First-principles data

Ba1 Nb4 O6 [#123] / GGA-PBEsol / density of states within about 0.4 eV of the Fermi level 0.266 states/eV per atom
C1 Ge3 Y5 [#193], Zn incorporated on the Ge sublattice (Zn_Ge), 1 of 12 replaced / GGA-PBEsol / density of states within about 0.4 eV of the Fermi level 0.535 states/eV per atom
LuTi2Al2Ga2 [Imm2] / r²SCAN+SOC / density of states within about 0.4 eV of the Fermi level 0.768 states/eV per atom / energy of mixing from LuTi2Ga4 and LuTi2Al4 in the I4/mmm structure -1.540 meV/atom
Ag1 Ga1 V1 [#129], Cr incorporated on the vanadium sublattice (Cr_V), 1 of 8 replaced / r²SCAN+rVV10 / density of states within about 0.4 eV of the Fermi level 0.445 states/eV per atom
copper germanium telluride [#9], neutral H interstitial defect (H_i), supercell of 36 atoms / r²SCAN+SOC / density of states within about 0.4 eV of the Fermi level 0.231 states/eV per atom
Ni1 Zn3 Zr2 [#194] / AM05 / density of states within about 0.4 eV of the Fermi level 0.886 states/eV per atom
Al4 Li1 Y1 [#164] / r²SCAN / density of states within about 0.4 eV of the Fermi level 0.391 states/eV per atom
La2YGaN [P4/mmm], neutral La vacancy, 30-atom cell / AM05 / density of states within about 0.4 eV of the Fermi level 0.616 states/eV per atom
C1 Ge2 Si1 [#160] / GGA-PBEsol (remark: doubtful: it relaxed to a cell whose proportions differ from the given one's by over 8%) / density of states within about 0.4 eV of the Fermi level 0.145 states/eV per atom
fluorite-type platinum dialuminide / r²SCAN+rVV10 / density of states within about 0.4 eV of the Fermi level 0.383 states/eV per atom
MnCoB2 [Pmc21], at 6 GPa / PBEsol+SOC / density of states within about 0.4 eV of the Fermi level 0.746 states/eV per atom / largest spin moment on one atom 1.676 μB / largest orbital moment on one atom, in size 0.025 μB
ordered Ca3In0.5Ga0.5O [#225] / optB88-vdW / density of states within about 0.4 eV of the Fermi level 0.571 states/eV per atom / highest zone-centre vibration of the computed cell 336.4 cm⁻¹
ordered Hf0.5Ti0.5NiCuIn [#115], ordered P-4m2 structure with 100% unlike-atom pairs / BEEF-vdW / density of states within about 0.4 eV of the Fermi level 0.509 states/eV per atom
Cu3 Ni1 Te4 [#215] / mBEEF / density of states within about 0.4 eV of the Fermi level 0.710 states/eV per atom
Ag2 Ir1 Zn5 [#12] / GGA-PBEsol / density of states within about 0.4 eV of the Fermi level 0.292 states/eV per atom
Cd3La4Ge [P4/mmm] / HSE / density of states within about 0.4 eV of the Fermi level 0.745 states/eV per atom
In2 Ni3 Se2 [#166], S incorporated on the Se sublattice (S_Se), 1 of 8 replaced / vdW-DF-C09 / density of states within about 0.4 eV of the Fermi level 0.525 states/eV per atom
Nb3S4 [P63/m], Ta substituting for Nb, 1 in 12 / MS1 / density of states within about 0.4 eV of the Fermi level 0.415 states/eV per atom
Au1 Fe2 Pd3 [#123], ferromagnetic configuration / LDA / density of states within about 0.4 eV of the Fermi level 0.782 states/eV per atom / spin polarisation near the Fermi level -48.19 % / largest spin moment on one atom 2.874 μB
CsCl-type MnRh, Ru incorporated on the Rh sublattice (Ru_Rh), 1 of 16 replaced / GGA-PBEsol / density of states within about 0.4 eV of the Fermi level 0.786 states/eV per atom / spin polarisation near the Fermi level 70.73 % / net spin moment of the cell 63.6 μB / largest spin moment on one atom 3.429 μB
Co2 Ni1 Ru1 Si8 [#123], ε_biax = +1% in the (001) plane / GGA-PBEsol (remark: doubtful) / density of states within about 0.4 eV of the Fermi level 0.366 states/eV per atom
Ag1 Cu2 Ni3 [#164], keeping the CoNi3Cu2 lattice / MVS / density of states within about 0.4 eV of the Fermi level 0.937 states/eV per atom / spin polarisation near the Fermi level -68.41 % / largest spin moment on one atom 0.515 μB
Zr2TiNb3N6 [P3m1], neutral N vacancy (site 1 of 6), 48-atom cell / HISS / density of states within about 0.4 eV of the Fermi level 0.285 states/eV per atom
Fe1 Mo1 Rh14 [#123] / r²SCAN+rVV10 (remark: doubtful) / density of states within about 0.4 eV of the Fermi level 1.090 states/eV per atom / spin polarisation near the Fermi level 1.84 % / largest spin moment on one atom 3.415 μB
LaRuNAs [P4/nmm], neutral La interstitial, 32-atom cell / r²SCAN / density of states within about 0.4 eV of the Fermi level 0.276 states/eV per atom
Ba1 Ga4 Pd3 [#123], neutral Ga monovacancy (V_Ga), supercell of 32 atoms / r²SCAN / density of states within about 0.4 eV of the Fermi level 0.424 states/eV per atom
TiNb3C2P2 [P3m1], Se substituting for P (next to 3 Nb and 3 Ti), 1 in 8 / HSE / density of states within about 0.4 eV of the Fermi level 0.246 states/eV per atom
Fe3 V4 W1 [#229] / PBEsol+SOC / density of states within about 0.4 eV of the Fermi level 1.107 states/eV per atom / largest spin moment on one atom 1.265 μB / largest orbital moment on one atom, in size 0.034 μB
ruthenium dioxide [#136], Br incorporated on the O sublattice (Br_O), 1 of 16 replaced / rVV10 / density of states within about 0.4 eV of the Fermi level 0.669 states/eV per atom
ordered Hf0.5Zr0.5CuGa [#187], uniaxial strain ε = -1% along [0001] / r²SCAN / density of states within about 0.4 eV of the Fermi level 0.621 states/eV per atom / energy relative to the unstrained cell 0.678 meV/atom / uniaxial stress, positive in tension -0.930 GPa
La1 Pt3 Rh2 [#65] / PBEsol+SOC / density of states within about 0.4 eV of the Fermi level 0.822 states/eV per atom
ordered PbSi0.5Ge3.5 [#44] / r²SCAN / density of states within about 0.4 eV of the Fermi level 0.086 states/eV per atom / energy of mixing from PbSi4 and PbGe4 in the Imm2 structure 0.502 meV/atom